Simulation summary

## Ruddlesden-Popper distrontium titanate, Pr atom occupying a Sr lattice site
r²SCAN with HSE06 band edges results
remark: Its formation energy is below zero at every Fermi level, so either the crystal takes up this defect in bulk, or a competing phase that would limit it isn't listed; 4f levels left out
(1+/0) CTL above the VBM: 3.52 eV
(1+/0) CTL below the CBM: 0.00 eV

## monoclinic LaAu₂(SO₄)₄ (space group C2/m, #12)
r²SCAN results
saturation magnetisation μ_0M_s: 0.034 T

## tetragonal RbBaNpS₄ (space group I4mm, #107)
HSE06 results
calculated minimum direct band gap: 1.52 eV

## cubic Ra₂YbNbO₆ (space group Fm-3m, #225)
r²SCAN results
net magnetic moment μ: 0.10 μB/atom